{"formula": "silver aluminum telluride", "sg": "I-42d", "case": "temperature: 300, grain: 20", "xc": "Boltzmann equation in PBEsol", "average lattice thermal conductivity at 300 K from the Boltzmann transport equation (PBEsol) [W/mK]": 2.14, "PBEsol Boltzmann-transport lattice thermal conductivity κ_l along the lowest-κ direction at 300 K [W/mK]": 2.03, "lattice thermal conductivity anisotropy κ_max/κ_min at 300 K (PBEsol, BTE)": 1.08, "mean relative phonon linewidth at 300 K (BTE, PBEsol) [%]": 2.31, "fraction of lattice thermal conductivity due to wave-like tunneling at 300 K from the Boltzmann transport equation with PBEsol [%]": 3.79, "κ_l,avg (300 K, grain size 20 nm, BTE/PBEsol) [W/mK]": 0.76}
{"formula": "wurtzite GeSi", "case": "temperature: 300", "xc": "Boltzmann equation in PBEsol", "average lattice thermal conductivity at 300 K from the Boltzmann transport equation (PBEsol) [W/mK]": 93.29, "PBEsol Boltzmann-transport lattice thermal conductivity κ_l along the lowest-κ direction at 300 K [W/mK]": 83.83, "lattice thermal conductivity anisotropy κ_max/κ_min at 300 K (PBEsol, BTE)": 1.17, "mean relative phonon linewidth at 300 K (BTE, PBEsol) [%]": 0.19, "fraction of lattice thermal conductivity due to wave-like tunneling at 300 K from the Boltzmann transport equation with PBEsol [%]": 0.04}
{"formula": "orthorhombic SZO", "sg": "Pnma", "case": "temperature: 300", "xc": "Boltzmann equation in PBEsol", "average lattice thermal conductivity at 300 K from the Boltzmann transport equation (PBEsol) [W/mK]": 3.49, "PBEsol Boltzmann-transport lattice thermal conductivity κ_l along the lowest-κ direction at 300 K [W/mK]": 3.40, "lattice thermal conductivity anisotropy κ_max/κ_min at 300 K (PBEsol, BTE)": 1.07, "mean relative phonon linewidth at 300 K (BTE, PBEsol) [%]": 3.51, "fraction of lattice thermal conductivity due to wave-like tunneling at 300 K from the Boltzmann transport equation with PBEsol [%]": 17.04, "experiment": "thermal conductivity 0.0226 W/(cm K), or 2.26 W/(m K) (ceramic, 298.2 K, 88% dense)"}
{"formula": "Al1 Cu2 Ga1 Te4", "sg": "I-4", "case": "temperature: 300", "xc": "Boltzmann equation in PBEsol", "average lattice thermal conductivity at 300 K from the Boltzmann transport equation (PBEsol) [W/mK]": 12.16, "PBEsol Boltzmann-transport lattice thermal conductivity κ_l along the lowest-κ direction at 300 K [W/mK]": 12.06, "lattice thermal conductivity anisotropy κ_max/κ_min at 300 K (PBEsol, BTE)": 1.01, "mean relative phonon linewidth at 300 K (BTE, PBEsol) [%]": 1.10, "fraction of lattice thermal conductivity due to wave-like tunneling at 300 K from the Boltzmann transport equation with PBEsol [%]": 1.00}